ZrCu2Ga (space group #225), ε_[111] = -2.25%, uniaxial by SevenNet-0 (machine-learned potential) => min. optical phonon freq. at Γ (imag. as negative) 108.1 cm-1